DFT results

PtCu15 [P-6m2]; SevenNet-0 (machine-learned potential); conventional cell volume: 193.5 Å³; number of formula units Z: 1
FeAuC₃N₃ [Aem2, no. 39]; r2SCAN meta-GGA; conventional cell volume (32 atoms): 586.9 Å³
YRbS₂ [R3m, no. 160]; PET-OMat-S (machine-learned potential); conventional cell volume (hexagonal axes): 333.7 Å³; number of atoms in the cell: 12
TaWS2Se2 [P3m1]; PBE+D3(BJ); conventional cell volume: 231.7 Å³; number of formula units Z: 2
W₂InCuO₈ [P2, no. 3]; PBE+U; conventional cell volume: 147.1 Å³; number of atoms in the cell: 12; volume per atom: 12.25 Å³
Ga₃In₂AlAs₆ [Cm, no. 8]; GGA-PBE; conventional cell volume: 620.5 Å³; number of atoms in the cell: 24
AgRh₂Ge [P4/mmm, no. 123]; HSE06 hybrid DFT; conventional cell volume (4 atoms): 57.92 Å³
MoFeCsO₅ [P2₁, no. 4]; HSE06 hybrid DFT; conventional cell volume (16 atoms): 368.0 Å³
AgSc₂Mg [Fm-3m, no. 225]; GGA-PBEsol; conventional cell volume: 330.5 Å³; number of formula units Z: 4; volume per atom: 20.65 Å³
Ba₂CaB₂O₆ [C2/m, no. 12]; r2SCAN meta-GGA; conventional cell volume (22 atoms): 305.6 Å³
ordered Sn₀.₅Ge₀.₂₅Si₀.₂₅ [Pmm2, no. 25]; PW91; conventional cell volume: 117.3 Å³; number of atoms in the cell: 4
nickeline (NiAs) [P63/mmc]; GGA-PBEsol; conventional cell volume: 55.54 Å³; number of formula units Z: 2
Er₈Li₂H₈S₉ [R3m, no. 160]; r2SCAN meta-GGA; conventional cell volume (hexagonal axes, 81 atoms): 1175 Å³; volume per atom: 14.51 Å³
Ba3Gd2P4S16 [Pbcn]; HSEsol; conventional cell volume: 2466 Å³; number of formula units Z: 4
SnSiO4 [Cmmm]; SevenNet-0 (machine-learned potential); conventional cell volume: 122.8 Å³; number of formula units Z: 2; volume per atom: 10.24 Å³
CaBiSbO6 [P312]; SCAN; conventional cell volume (9 atoms): 126.3 Å³; volume per atom: 14.04 Å³
CdNaKS₂ [I-4m2, no. 119]; DFT-LDA; conventional cell volume (10 atoms): 231.3 Å³; volume per atom: 23.13 Å³
VTaO₄ [Cmmm, no. 65]; vdW-DF2; conventional cell volume: 141.5 Å³; number of atoms in the cell: 12
AuNa₄Cl₃ [Pm-3m, no. 221]; GGA-PBEsol; conventional cell volume: 187.2 Å³; number of formula units Z: 1
V₃Sr₂O₉ [P2₁, no. 4]; r2SCAN+rVV10; conventional cell volume (28 atoms): 371.3 Å³; volume per atom: 13.26 Å³
Mo₄V₃Sr₃S₁₄F₃ [P-6, no. 174]; r2SCAN meta-GGA; conventional cell volume (Z = 1): 525.7 Å³
MnFeVSb₂P₆O₂₄ [R3, no. 146]; r2SCAN+U; conventional cell volume (hexagonal axes, 105 atoms): 1325 Å³; volume per atom: 12.62 Å³
Lu6PtGe2Si7 [Pm]; r2SCAN meta-GGA; conventional cell volume: 308.0 Å³; number of atoms in the cell: 16; volume per atom: 19.25 Å³
ZnRb₂GeSe₄ [I-42m, no. 121]; r2SCAN meta-GGA; conventional cell volume: 456.5 Å³; number of atoms in the cell: 16
Cd₂Rh₂B [Cmcm, no. 63]; r2SCANh; conventional cell volume (Z = 12): 859.8 Å³
WO₂ [P2₁/c, no. 14]; GGA-PBEsol; conventional cell volume: 119.1 Å³; number of formula units Z: 4
NaLiSe [R-3m]; SCAN0; conventional cell volume (hexagonal axes): 363.2 Å³; number of formula units Z: 6
Co5Ir4 [I4/mmm]; r2SCAN meta-GGA; conventional cell volume: 224.5 Å³; number of atoms in the cell: 18; volume per atom: 12.47 Å³
InLiTe₂ [R3m, no. 160]; PET-OMat-S+D3(BJ) (machine-learned potential); conventional cell volume (hexagonal axes, Z = 3): 380.1 Å³; volume per atom: 31.67 Å³
AuPd₅ [P4/mmm, no. 123]; optB88-vdW; conventional cell volume: 94.20 Å³; number of formula units Z: 1; volume per atom: 15.70 Å³
TiW₂NbC₄ [Cmm2, no. 35]; PET-OMat-S (machine-learned potential); conventional cell volume: 173.7 Å³; number of atoms in the cell: 16; volume per atom: 10.85 Å³
InZnCu [F-43m, no. 216]; GGA-PBEsol; conventional cell volume (12 atoms): 212.3 Å³